SbO(AsO<sub>4</sub>) (P2<sub>1</sub>2<sub>1</sub>2<sub>1</sub>, No. 19) by DFT-r2SCAN → magnetic moment 0.00 μB/atom
D022 TaAl<sub>3</sub> (I4/mmm, No. 139) by HSE06 + SOC → intrinsic Seebeck coefficient at 300 K with DOS scattering -69 μV/K, intrinsic Seebeck coefficient at 600 K with DOS scattering -70 μV/K, intrinsic Seebeck coefficient at 900 K with DOS scattering -65 μV/K
Ti-Ag compound TiAg<sub>2</sub> (P6/mmm, No. 191) by BEEF-vdW → computed energy gap 0.00 eV
hafnium ruthenium boride (Hf<sub>2</sub>Ru<sub>6</sub>B) (Fm-3m, No. 225) by DFT-r2SCAN → electron-phonon interaction constant lambda 0.991, electronic MFP λ<sub>e</sub> (T = 300 K) 3.010 nm
Zr<sub>3</sub>BBi (Cmcm, No. 63) by DFT-r2SCAN → mean imaginary part of the interband dielectric function from 800 to 2500 nm 22
iron nickel phosphide (FeNi<sub>2</sub>P) (Pnma, No. 62) by r2SCAN + SOC → magnetic polarization J (spin only) 0.80 T
K<sub>2</sub>CAsPO<sub>7</sub> (P2<sub>1</sub>/m, No. 11) by r2SCAN shifted to the HSE06 gap → photon energy at which the direct absorption coefficient reaches 1 μm⁻¹ 5.81 eV, computed absorption onset energy minus bandgap 0.02 eV, photon energy at which the direct absorption coefficient reaches 10 μm⁻¹ 5.81 eV, direct contribution to the absorption coefficient at 589 nm 0.00 per μm, ideal solar conversion efficiency of a 0.5 micron thick PV cell without phonon-assisted absorption 0.0 %
In<sub>2</sub>Al<sub>3</sub>As<sub>3</sub>Bi<sub>2</sub> (Imm2, No. 44) by PET-OMat-S (machine-learned potential) → frequency of the lowest Γ-point optical mode (negative values denote imaginary frequencies) 28.63 cm^-1, mean phonon thermal conductivity κ<sub>ph</sub> at a temperature of 300 K 4.070 W/(m K), direction-averaged lattice contribution to the thermal conductivity at 300 K with every element isotopically pure 4.071 W/(m K)
aluminum tin selenide (Al<sub>4</sub>SnSe<sub>7</sub>) (Pc, No. 7), point defect V<sub>Se</sub>, Wyck. 2a, frac. coords. 0.37 0.42 0.69, most defect-favoring growth limit by r2SCAN+rVV10 with HSE06 band edges → E<sub>form</sub> (E<sub>F</sub> at midgap) 1.81 eV
Hf<sub>2</sub>B<sub>2</sub>C (P6<sub>3</sub>/mmc, No. 194), (10-12) surface by DFT-r2SCAN → work function Φ 3.58 eV
LiCrV(P<sub>2</sub>O<sub>7</sub>)<sub>2</sub> (P1, No. 1) by r2SCAN+U → convex hull distance ΔE<sub>hull</sub> 7 meV atom⁻¹, volumetric mass density 3.03 g/cm3
millerite (NiS) (R3m) by MS2 → enthalpy of formation -0.41 eV atom⁻¹ [measured: formation enthalpy -82 kJ/mol (millerite, 298.15 K)]
CaMgS2 (P4/mmm) by DFT-PBEsol → frequency of the lowest Γ-point optical mode (negative values denote imaginary frequencies) 113.7 cm^-1
Y-Pd-Al-Sn compound Y<sub>2</sub>Pd<sub>4</sub>AlSn<sub>3</sub> (P-4m2, No. 115) by DFT-r2SCAN → imaginary dielectric function ε<sub>2</sub> (interband only) at 3 eV 8.4, imaginary dielectric function ε<sub>2</sub> (interband only) at 5 eV 6.2
Sr-Ca-Au-Ga compound SrCaAu<sub>2</sub>Ga<sub>2</sub> (P-3m1, No. 164) by DFT-PBEsol → frequency of the lowest Γ-point optical mode (negative values denote imaginary frequencies) 56.82 cm^-1
Sr3Lu4O9 (R3) by DFT-r2SCAN → spontaneous polarization 13.5 μC cm⁻², upper bound on the polarization switching barrier 24.2 meV atom⁻¹, upper bound to the double-well depth of the polar distortion 15.2 meV atom⁻¹, ideal polarisation reversal field (upper limit) 29.0 MV/cm, nonpolar reference energy per atom above the polar state 24.2 meV atom⁻¹
C<sub>32</sub>H<sub>32</sub>N<sub>6</sub>O<sub>2</sub> (P-1, No. 2) by r2SCAN+rVV10 → effective mass of electrons 13.00 m_0
Mn-Co-Ni compound Mn<sub>3</sub>Co<sub>2</sub>Ni<sub>7</sub> (Pmmm, No. 47), -0.75% axial strain in the [100] direction by DFT-PBEsol → mean density of states in a window of roughly ±0.4 eV centred on E<sub>F</sub> 1.306 states/eV per atom, spin polarisation in the vicinity of the Fermi level 19.19 %, maximum site-projected spin moment 2.809 μB, E(ε) − E(0) 0.266 meV atom⁻¹, σ (uniaxial, tension positive) -1.222 GPa
hexagonal GaN, Cd<sub>Ga</sub>–F<sub>N</sub> complex by DFT-r2SCAN → metastable charge-state transition level (0/-) referenced to the VBM 2.30 eV
terbium iron oxide (TbFeO<sub>3</sub>) (Pnma, No. 62) by HSE06+D3 (remark: 4f levels left out) → computed smallest valence-to-conduction band separation at the same k-point 3.62 eV
ScAlN<sub>2</sub>(100) [wurtzite (11-20)] on top of AgCu<sub>2</sub>PS<sub>4</sub>(110) by r2SCAN+rVV10 with HSE06 band edges → VBO (ScAlN<sub>2</sub> relative to AgCu<sub>2</sub>PS<sub>4</sub>) 0.116 eV, CBO (ScAlN<sub>2</sub> relative to AgCu<sub>2</sub>PS<sub>4</sub>) 1.83 eV
mercury cadmium oxide (HgCd<sub>2</sub>O<sub>3</sub>) (R-3m, No. 166), point defect Tb<sub>Hg</sub>, host decomposition products as atomic reservoirs by r2SCAN with HSE06 band edges (remark: further charges may be stable) → defect formation energy at the valence band maximum (q = +1) 2.98 eV, defect formation energy at the valence band maximum (q = 0) 4.28 eV
C<sub>2</sub>H<sub>6</sub>N<sub>10</sub>O<sub>2</sub> (P-1, No. 2) by HSEsol → computed direct band gap 4.718 eV
La2Rh5GaB2 (P4/mbm) by DFT-r2SCAN → ω<sub>p</sub> 4.02 eV, v<sub>F</sub>,rms 5.18 ×10⁵ m/s, resistivity–mean free path product (ρλ) 16.7 ×10⁻¹⁶ Ω m², ω<sub>p</sub>,min 3.66 eV, highest plasma frequency ω<sub>p</sub> in any direction 4.66 eV, resistivity–mean free path product along the best axis 10.7 ×10⁻¹⁶ Ω m²
strontium gallium fluoride (SrGaF<sub>5</sub>) (P2<sub>1</sub>2<sub>1</sub>2<sub>1</sub>, No. 19) by DFT-r2SCAN → convex hull distance ΔE<sub>hull</sub> 16 meV atom⁻¹, cohesive energy 4.79 eV atom⁻¹, volumetric mass density 4.56 g/cm3
Ca-Fe compound Ca<sub>4</sub>Fe (Pm-3m, No. 221) by r2SCAN+SOC → mean density of states in a window of roughly ±0.2 eV centred on E<sub>F</sub> 0.655 states/eV per atom, maximum site-projected spin moment 2.781 μB, maximum on-site orbital magnetic moment (absolute value) 0.053 μB
La2NiRh4Sn3 (P-4m2) by DFT-r2SCAN → N(E<sub>F</sub>) 0.62 per eV per atom
Cu<sub>0.375</sub>Ag<sub>0.625</sub>AlS<sub>2</sub> (I-42d, No. 122), configurationally random alloy by DFT-r2SCAN → ΔH<sub>mix</sub> 12.7 meV atom⁻¹, interaction parameter of mixing Ω<sub>mix</sub> 0.216 eV per shared site, volumetric mass density 3.77 g/cm3, volume in excess of the Vegard's law prediction -0.2 %
cobalt manganese tantalum oxide (CoMn<sub>2</sub>TaO<sub>6</sub>) (P1, No. 1) by DFT-PBEsol → G<sub>VRH</sub> 47.54 GPa, VRH-averaged elastic modulus E 128.6 GPa, maximum site-projected spin moment 3.748 μB, ν<sub>H</sub> 0.353, isotropic aggregate V<sub>P</sub> 5.464 km s⁻¹, speed of sound (shear waves, polycrystal) 2.604 km s⁻¹
Zr3Nb2Ga3 (P63/mcm) by DFT-r2SCAN → shear elastic modulus 80.8 GPa, Young's modulus E 202 GPa, Poisson ratio (ν) 0.25, volumetric mass density 7.35 g/cm3, bulk modulus 136 GPa, Ranganathan–Ostoja-Starzewski anisotropy index 0.03
calcium titanium tantalum nitride (Ca<sub>2</sub>TiTaN<sub>4</sub>) (P2/m, No. 10) by DFT-r2SCAN → size of the Ta NMR quadrupolar coupling C<sub>Q</sub> 430 MHz, maximum tantalum nuclear quadrupole resonance (NQR) frequency 92.1 MHz
rhenium niobium boride (ReNbB<sub>2</sub>) (Amm2, No. 38) by AM05 → enthalpy of formation -0.55 eV atom⁻¹